Q: What does r2SCAN give for LaAgIn$_{2}$Al (space group I$\bar{4}$m2, No. 119)?
A: The ρ is 6.910 g/cm³, the mean distance to the closest neighbouring atom is 2.901 Å, the unit-cell parameter a is 4.520 Å, the c-axis lattice parameter is 11.84 Å and the mean distance d$_{avg}$ of the 5 nearest atoms from the In site is 2.758 Å.

Q: What does r2SCAN+U give for KWO(P$_{2}$O$_{7}$) (space group P2$_{1}$/c, No. 14)?
A: The Curie–Weiss temperature is -0.23 K.

Q: What does PET-MAD-S 1.6 (machine-learned potential) give for InGaAlN$_{3}$ (space group P6$_{3}$mc, No. 186)?
A: The softest optical mode frequency at q = 0 (negative if unstable) is 57.12 cm-1, the orientation-averaged phonon thermal conductivity at 300 K is 73.51 W m⁻¹ K⁻¹, the lattice contribution to the thermal conductivity normal to the c axis at 300 K is 83.25 W m⁻¹ K⁻¹, the phonon thermal conductivity along the c-axis at 300 K is 54.03 W m⁻¹ K⁻¹ and the Tr(κ$_{L}$)/3 at 300 K with zero isotopic mass variance is 75.49 W m⁻¹ K⁻¹.

Q: What does r2SCANh give for C$_{12}$H$_{4}$I$_{4}$Se$_{2}$S$_{4}$ (space group P$\bar{1}$, No. 2)?
A: The theoretical lowest direct bandgap is 0.252 eV.